Computed values

formula	symmetry	method	remark	result
In2TeSe4	I4/m	r²SCAN	-	band gap's slope at 300 K (by thermal expansion) 0.00 meV/K; band gap's zero point shift (by thermal expansion) 0.00 meV; band gap's shift at 300 K (by thermal expansion) 0.00 meV
Mg2GaSn	P4/mmm	r²SCAN	-	field gradient Vzz (Mg) -0.16 ×10²¹ V/m²; field gradient's asymmetry (Mg) 0.66; quadrupole coupling size (Mg) 0.785 MHz; highest NQR line (Mg) 0.220 MHz; field gradient Vzz (Ga) -3.97 ×10²¹ V/m²; field gradient's asymmetry (Ga) 0.00
Y2Pd2O7	Fd-3m	r²SCAN	without LO-TO splitting	top optical phonon 660 cm-1
KPtUS3	Cmcm	r²SCAN	-	energy of formation -1.39 eV/atom
Na2PtO2	Immm	r²SCAN	-	static permittivity 8.1
Cs2HgSnSe4	I-4	GGA-PBEsol	-	lowest optical phonon at the zone centre (negative if imaginary) 18.07 cm⁻¹
Sc2HfB6	P6/mmm	r²SCAN	-	interband ε2 (3 eV) 13; interband ε2 (5 eV) 7.2
Tl3ScNp2Te6	C2/m	r2SCAN+rVV10	-	net moment 0.00 μB/atom
C13H19Cl2NO	P-1	HSE06	-	calculated band gap 3.87 eV
P63/mmc InSe(0001) on Cmcm Ta3N5(001)	-	r2SCAN+rVV10	-	work of separation 0.446 J/m²; shortest distance across 2.95 Å; interface dipole -0.425 eV
HfTaRu2	Fm-3m	r²SCAN	-	interband ε2 (3 eV) 23; interband ε2 (5 eV) 13
Fe2OsAl2	I4/mmm	r²SCAN	-	volume 13.0 Å³/atom